Simulation summary

## HfNbCu2Sn4 (P4mm)
r²SCAN results
EFG Vzz (Hf): -6.21 ×10²¹ V/m²
electric field gradient asymmetry η at the hafnium nucleus: 0.00
magnitude of CQ(Hf): 506 MHz
frequency of the uppermost Hf NQR line: 108 MHz
EFG Vzz (Nb): -5.40 ×10²¹ V/m²
electric field gradient asymmetry η at the niobium nucleus: 0.00

## SrZnBr4 (I41/a)
r2SCAN+rVV10 results
EFG Vzz (Sr): 0.129 ×10²¹ V/m²
electric field gradient asymmetry η at the strontium nucleus: 0.00
magnitude of CQ(Sr): 0.951 MHz
frequency of the uppermost Sr NQR line: 0.159 MHz
EFG Vzz (Zn): 2.18 ×10²¹ V/m²
electric field gradient asymmetry η at the zinc nucleus: 0.00

## ZrAu4Ga2 (R-3m)
r²SCAN results
EFG Vzz (Zr): -3.19 ×10²¹ V/m²
electric field gradient asymmetry η at the zirconium nucleus: 0.00
magnitude of CQ(Zr): 13.6 MHz
frequency of the uppermost Zr NQR line: 4.07 MHz
EFG Vzz (Ga): 2.66 ×10²¹ V/m²
electric field gradient asymmetry η at the gallium nucleus: 0.00

## C10H21NO7Zn (P-1)
r2SCAN+rVV10 results
EFG Vzz (N): -8.65 ×10²¹ V/m²
electric field gradient asymmetry η at the nitrogen nucleus: 0.03
magnitude of CQ(N): 4.27 MHz
frequency of the uppermost N NQR line: 3.23 MHz
EFG Vzz (Zn): -4.16 ×10²¹ V/m²
electric field gradient asymmetry η at the zinc nucleus: 0.36

## Ba2RuCuN (P4/mmm)
r2SCAN+rVV10 results
EFG Vzz (Ba): -22.9 ×10²¹ V/m²
electric field gradient asymmetry η at the barium nucleus: 0.02
magnitude of CQ(Ba): 131 MHz
frequency of the uppermost Ba NQR line: 65.4 MHz
EFG Vzz (Ru): -23.8 ×10²¹ V/m²
electric field gradient asymmetry η at the ruthenium nucleus: 0.00

## Pt8Zn2As (P4/mmm)
r²SCAN results
EFG Vzz (Zn): -0.04 ×10²¹ V/m²
EFG Vzz (As): 2.22 ×10²¹ V/m²
electric field gradient asymmetry η at the arsenic nucleus: 0.00
magnitude of CQ(As): 16.7 MHz
frequency of the uppermost As NQR line: 8.34 MHz

## Sc3MgPt2 (P4/mmm)
r²SCAN results
EFG Vzz (Mg): 1.19 ×10²¹ V/m²
electric field gradient asymmetry η at the magnesium nucleus: 0.00
magnitude of CQ(Mg): 5.70 MHz
frequency of the uppermost Mg NQR line: 1.71 MHz

## Mg(SCN)2·4H2O (P21/c)
r2SCAN+rVV10 results
EFG Vzz (N): -3.97 ×10²¹ V/m²
electric field gradient asymmetry η at the nitrogen nucleus: 0.19
magnitude of CQ(N): 1.96 MHz
frequency of the uppermost N NQR line: 1.57 MHz
EFG Vzz (Mg): 1.10 ×10²¹ V/m²
electric field gradient asymmetry η at the magnesium nucleus: 0.77

## La10Si8O3 (P6/mmm)
r²SCAN results
EFG Vzz (O): -6.52 ×10²¹ V/m²
electric field gradient asymmetry η at the oxygen nucleus: 0.06
magnitude of CQ(O): 4.04 MHz
frequency of the uppermost O NQR line: 1.21 MHz

## Al3BC (P63/mmc)
r²SCAN results
EFG Vzz (B): 0.55 ×10²¹ V/m²
electric field gradient asymmetry η at the boron nucleus: 0.00
magnitude of CQ(B): 0.538 MHz
frequency of the uppermost B NQR line: 0.269 MHz
EFG Vzz (C): 0.13 ×10²¹ V/m²
electric field gradient asymmetry η at the carbon nucleus: 0.00

## CrCoAs2 (Pmn21)
r²SCAN results
EFG Vzz (Cr): -1.89 ×10²¹ V/m²
electric field gradient asymmetry η at the chromium nucleus: 0.31
magnitude of CQ(Cr): 6.86 MHz
frequency of the uppermost Cr NQR line: 3.48 MHz
EFG Vzz (Co): 1.90 ×10²¹ V/m²
electric field gradient asymmetry η at the cobalt nucleus: 0.80

## MnFeNi6 (P4/mmm)
r²SCAN results
EFG Vzz (Mn): 0.08 ×10²¹ V/m²
electric field gradient asymmetry η at the manganese nucleus: 0.00
magnitude of CQ(Mn): 0.667 MHz
frequency of the uppermost Mn NQR line: 0.200 MHz
EFG Vzz (Fe): 0.03 ×10²¹ V/m²

## LuVO4 (P4/nbm)
r²SCAN results
EFG Vzz (Lu): 12.5 ×10²¹ V/m²
electric field gradient asymmetry η at the lutetium nucleus: 0.00
magnitude of CQ(Lu): 1057 MHz
frequency of the uppermost Lu NQR line: 227 MHz
EFG Vzz (V): -8.24 ×10²¹ V/m²
electric field gradient asymmetry η at the vanadium nucleus: 0.00

## Pt2VAl (P4/mmm)
r²SCAN results
EFG Vzz (V): -0.98 ×10²¹ V/m²
electric field gradient asymmetry η at the vanadium nucleus: 0.00
magnitude of CQ(V): 1.23 MHz
frequency of the uppermost V NQR line: 0.264 MHz
EFG Vzz (Al): -0.24 ×10²¹ V/m²
electric field gradient asymmetry η at the aluminum nucleus: 0.00

## SrCa2YPt (P4/mmm)
r²SCAN results
EFG Vzz (Sr): 1.62 ×10²¹ V/m²
electric field gradient asymmetry η at the strontium nucleus: 0.00
magnitude of CQ(Sr): 12.0 MHz
frequency of the uppermost Sr NQR line: 2.00 MHz
EFG Vzz (Ca): -5.38 ×10²¹ V/m²
electric field gradient asymmetry η at the calcium nucleus: 0.06

## MgNi6Ga5 (Cmmm)
r²SCAN results
EFG Vzz (Mg): -0.05 ×10²¹ V/m²
electric field gradient asymmetry η at the magnesium nucleus: 0.85
magnitude of CQ(Mg): 0.223 MHz
frequency of the uppermost Mg NQR line: 0.060 MHz

## YScNi2 (P4/mmm)
r²SCAN results
EFG Vzz (Y): -3.70 ×10²¹ V/m²
electric field gradient asymmetry η at the yttrium nucleus: 0.00
EFG Vzz (Sc): 1.56 ×10²¹ V/m²
electric field gradient asymmetry η at the scandium nucleus: 0.00
magnitude of CQ(Sc): 8.31 MHz
frequency of the uppermost Sc NQR line: 1.78 MHz

## CaSc5Bi6 (C2/m)
r2SCAN+rVV10 results
EFG Vzz (Ca): -0.10 ×10²¹ V/m²
electric field gradient asymmetry η at the calcium nucleus: 0.70
magnitude of CQ(Ca): 0.100 MHz
frequency of the uppermost Ca NQR line: 0.020 MHz

## NaPbMoF6 (P-31c)
r2SCAN+U results
EFG Vzz (Na): 0.45 ×10²¹ V/m²
electric field gradient asymmetry η at the sodium nucleus: 0.00
magnitude of CQ(Na): 1.13 MHz
frequency of the uppermost Na NQR line: 0.565 MHz
EFG Vzz (Pb): -0.90 ×10²¹ V/m²
electric field gradient asymmetry η at the lead nucleus: 0.00

## YNi4CuSn2 (R-3m)
r²SCAN results
EFG Vzz (Y): -1.84 ×10²¹ V/m²
electric field gradient asymmetry η at the yttrium nucleus: 0.00
EFG Vzz (Cu): -0.25 ×10²¹ V/m²
electric field gradient asymmetry η at the copper nucleus: 0.00
magnitude of CQ(Cu): 1.36 MHz
frequency of the uppermost Cu NQR line: 0.678 MHz

## InNb(PO4)2(SO4) (Cc)
r²SCAN results
EFG Vzz (In): 11.3 ×10²¹ V/m²
electric field gradient asymmetry η at the indium nucleus: 0.16
magnitude of CQ(In): 210 MHz
frequency of the uppermost In NQR line: 35.0 MHz
EFG Vzz (Nb): -8.00 ×10²¹ V/m²
electric field gradient asymmetry η at the niobium nucleus: 0.49

## Ag3Zn7Ga2 (P2/m)
r²SCAN results
EFG Vzz (Ga): -4.32 ×10²¹ V/m²
electric field gradient asymmetry η at the gallium nucleus: 0.44
magnitude of CQ(Ga): 17.9 MHz
frequency of the uppermost Ga NQR line: 9.22 MHz

## ZrNb2Mn3 (P4/mmm)
r²SCAN results
EFG Vzz (Zr): -7.02 ×10²¹ V/m²
electric field gradient asymmetry η at the zirconium nucleus: 0.00
magnitude of CQ(Zr): 29.9 MHz
frequency of the uppermost Zr NQR line: 8.97 MHz
EFG Vzz (Nb): 2.91 ×10²¹ V/m²
electric field gradient asymmetry η at the niobium nucleus: 0.00

## Ba2Mg15Ag2 (R-3m)
r²SCAN results
EFG Vzz (Ag): 1.89 ×10²¹ V/m²
electric field gradient asymmetry η at the silver nucleus: 0.00

## Be3(AsO4)2·2H2O (C2/c)
r²SCAN results
EFG Vzz (As): 7.07 ×10²¹ V/m²
electric field gradient asymmetry η at the arsenic nucleus: 0.43
magnitude of CQ(As): 53.1 MHz
frequency of the uppermost As NQR line: 27.4 MHz

## Sr2PdPtZn (Imm2)
r²SCAN results
EFG Vzz (Sr): -5.44 ×10²¹ V/m²
electric field gradient asymmetry η at the strontium nucleus: 0.98
magnitude of CQ(Sr): 40.2 MHz
frequency of the uppermost Sr NQR line: 6.14 MHz
EFG Vzz (Pd): -13.4 ×10²¹ V/m²
electric field gradient asymmetry η at the palladium nucleus: 0.77

## Nb2Co5GaB2 (P4/mbm)
r²SCAN results
EFG Vzz (Nb): 6.74 ×10²¹ V/m²
electric field gradient asymmetry η at the niobium nucleus: 0.19
magnitude of CQ(Nb): 52.2 MHz
frequency of the uppermost Nb NQR line: 8.67 MHz
EFG Vzz (Ga): 3.21 ×10²¹ V/m²
electric field gradient asymmetry η at the gallium nucleus: 0.00

## TlBaNpS4 (I4mm)
r2SCAN+rVV10 results
EFG Vzz (Tl): -9.40 ×10²¹ V/m²
electric field gradient asymmetry η at the thallium nucleus: 0.01
EFG Vzz (Ba): -5.44 ×10²¹ V/m²
electric field gradient asymmetry η at the barium nucleus: 0.02
magnitude of CQ(Ba): 31.1 MHz
frequency of the uppermost Ba NQR line: 15.5 MHz

## YScPd2 (P4/mmm)
r²SCAN results
EFG Vzz (Y): 1.94 ×10²¹ V/m²
electric field gradient asymmetry η at the yttrium nucleus: 0.00
EFG Vzz (Sc): -0.65 ×10²¹ V/m²
electric field gradient asymmetry η at the scandium nucleus: 0.00
magnitude of CQ(Sc): 3.45 MHz
frequency of the uppermost Sc NQR line: 0.740 MHz

## Eu3SbO7 (Cmcm)
r²SCAN results
EFG Vzz (Sb): 13.1 ×10²¹ V/m²
electric field gradient asymmetry η at the antimony nucleus: 0.36
magnitude of CQ(Sb): 173 MHz
frequency of the uppermost Sb NQR line: 50.5 MHz

## TlF (P4/nmm)
r2SCAN+rVV10 results
EFG Vzz (Tl): -14.9 ×10²¹ V/m²
electric field gradient asymmetry η at the thallium nucleus: 0.00
EFG Vzz (F): 0.75 ×10²¹ V/m²
electric field gradient asymmetry η at the fluorine nucleus: 0.00

## Sc2NiIrAl4 (Amm2)
r²SCAN results
EFG Vzz (Ni): 1.79 ×10²¹ V/m²
electric field gradient asymmetry η at the nickel nucleus: 0.93
magnitude of CQ(Ni): 7.02 MHz
frequency of the uppermost Ni NQR line: 3.99 MHz